Formula & Symmetry & Method & Result \\
\hline
Ca8ZnIn2 & C2/m, monoclinic & DFT (r2SCAN) & unit-cell volume 723.4 Å³; number of atoms in the cell 22 \\
Mg4CdS5 & R3m & DFT (LDA) & volume of the conventional unit cell (hexagonal axes) 685.0 Å³; number of formula units Z 3; volume per atom 22.83 Å³ \\
PtTa2Te5Se & Cm, monoclinic & optB88-vdW & unit-cell volume (Z = 2) 507.9 Å³ \\
PdTl2 & I4/mcm, tetragonal & DFT (r2SCAN) & unit cell volume (Z = 4) 270.4 Å³; volume per atom 22.54 Å³ \\
ScAg2Zn3 & P6/mmm, hexagonal & TM & unit cell volume (6 atoms) 99.75 Å³ \\
CuRh2O6 & Pnnm, orthorhombic & r2SCAN+U+rVV10 & volume of the unit cell (18 atoms) 181.3 Å³ \\
cadmium peroxide & Pnnm, orthorhombic & DFT (r2SCAN) & cell volume V (Z = 2) 76.14 Å³ \\
RbK3Ga4H4 & Pm & SOGGA & unit cell volume 259.6 Å³; number of atoms in the cell 12 \\
Pb7SSe3Te3 & Cm, monoclinic & PET-OMAD-S (machine-learned potential) & cell volume V (Z = 2) 845.9 Å³ \\
C3Se8 & P-1, triclinic & HSE06+D3 & unit cell volume 558.4 Å³; number of formula units Z 2 \\
Y7Ir2Bi2 & Imm2, orthorhombic & DFT (r2SCAN) & unit cell volume (22 atoms) 608.7 Å³ \\
IrV3O8 & C2/m, monoclinic & DFT (r2SCAN) & cell volume V 238.9 Å³; number of atoms in the cell 24 \\